First-principles data

compound & method & result \\
\hline
tetragonal Pt2Si (101) deposited on cubic LaRu2 (111) & r²SCAN+rVV10 & work of separation 2.61 J/m²; shortest distance across 2.57 Å; contact potential 2.31 eV \\
hexagonal MoTe2 (0001) deposited on monoclinic Y2GeO5 (10-1) & r²SCAN+rVV10 & work of separation 0.34 J/m²; shortest distance across 3.14 Å; interface dipole -0.42 eV \\
α-Co2Si (100) deposited on fcc Cu (110), lattice match 3 & r²SCAN+rVV10 & work of separation 4.20 J/m²; shortest distance across 2.33 Å; contact potential -0.472 eV \\
tetragonal NbRu (101) deposited on hexagonal WC (10-10), lattice match 2 & r²SCAN+rVV10 & work of separation 5.14 J/m²; shortest distance across 2.00 Å; contact potential -1.06 eV \\
orthorhombic CuTe (001) deposited on cubic CoSi2 (111) & r²SCAN+rVV10 & work of separation 0.440 J/m²; shortest distance across 2.75 Å; contact potential -0.744 eV \\
cubic Ba2MgWO6 (110) deposited on rhombohedral Ba3As2O8 (01-12), lattice match 2 & r²SCAN+rVV10 & work of separation 1.14 J/m²; shortest distance across 2.60 Å; interface dipole 0.531 eV \\
tetragonal KrF2 (112) deposited on cubic BaSnO3 (110) & r²SCAN+rVV10 & work of separation 2.38 J/m²; shortest distance across 1.95 Å; interface dipole 1.16 eV \\
P-3m1 SrMg2As2(0001) on I-42m Cu2CdSnTe4(101) & r²SCAN+rVV10 & work of separation 0.695 J/m²; shortest distance across 2.69 Å; interface dipole -1.17 eV \\